formula; space group; case; experiment; method; remark; formation enthalpy [eV per atom]
HfTaNbC3; No. 99; -; -; PBEsol; -; -0.78
Sr2Pd2SiGe5; No. 38; -; -; BLYP; doubtful: it includes the strain energy of another functional's geometry; -0.44
Cs2AgAuTe2; No. 187; -; -; r2SCAN+rVV10; -; -0.77
Ru2Rh4Pd; No. 166; -; -; r²SCAN; -; 0.02
osmium sesquisilicide; No. 60; -; formation enthalpy -49.5 kcal/mol (298 K); PBE0; -; -0.60
Pr5GdO8; No. 156; -; -; r²SCAN; -; -3.38
LiTiRuBi; No. 216; -; -; optPBE-vdW; -; -0.26
Ce2O2Cl5; Cmmm; -; -; PBEsol; -; -2.14
CoIn2; No. 140; -; -; HSE06; doubtful; 0.19
V3H4; Fd-3m; -; -; r²SCAN; -; -0.19
SnS; P3m1; -; SnS (Pnma): formation enthalpy -100 kJ/mol (298 K); mBEEF; doubtful: it includes the strain energy of another functional's geometry; -0.32
LuHfF7; No. 4; -; -; r²SCAN; -; -4.21
AgCuHgSnSe4; No. 82; -; -; HSE06; doubtful: it includes the strain energy of another functional's geometry; -0.36
Mn3Pd; No. 123; -; -; r²SCAN; -; -0.25
Ba2Pt3Ga5; No. 72; -; -; r²SCAN; -; -0.79
MoNi2Pt9; No. 123; -; -; r²SCAN; -; -0.16
O3-type NaCrS2; R-3m; -; -; r2SCAN+rVV10; -; -1.28
γ'-molybdenum monocarbide; -; -; MoC (phase not stated): formation enthalpy -28.5 kJ/mol (298.15 K); rev-vdW-DF2; -; 0.01
LaZr2VO8; I-42m; -; -; r²SCAN; -; -3.41
Na2HOCl; P4mm; -; -; rVV10; -; -1.66
ZnAl2SnAs4; No. 121; -; -; r²SCAN; -; -0.44
Sc2NiCu2; I4/mmm; -; -; LDA; doubtful: it includes the strain energy of another functional's geometry; -0.34
Zr3O; No. 182; -; -; r²SCAN; -; -1.52
Ru36C; No. 164; spin-paired calculation; -; r²SCAN; -; 0.05
AgPd5Cd2; No. 139; -; -; PBEsol; -; -0.23
Ti2AlN; No. 166; -; -; r²SCAN; -; -1.22
Y9HgTaW5O32; P2; -; -; PBEsol; -; -2.93
Sn2NbPbO6; No. 99; -; -; MACE-MPA-0 (machine-learned potential); -; -1.82
CsSc(SeO3)2; No. 62; -; -; HSE06; -; -1.80
Na2Ti3Cl8; No. 12; -; -; r2SCAN+U; -; -1.94
ZnAlSbTe; No. 29; -; -; PBEsol; -; -0.25
Cs2CuCdCl6; No. 139; -; -; r2SCAN+rVV10; -; -1.66